Computed values

According to r2SCAN, tetragonal Pt$_{2}$CoAl intermetallic (I4/mmm) has a total magnetic moment per atom of 0.54 Bohr magnetons per atom. At the PBEsol + SOC level, hexagonal Sr$_{2}$ZnSn$_{3}$ intermetallic (P6$_{3}$/mmc) shows a TCR at 300 K of 0.34 % per K, a 77 K resistivity of 18 uOhm cm, a 8 nm wire resistivity at 300 K along the best of three axes of 160 uOhm cm, a current-weighted electron mean free path at 300 K of 12 nm, a Drude scattering time τ at 300 K of 25 fs and a κ$_{e}$ (Wiedemann–Franz, 300 K) of 8.5 W/(m K).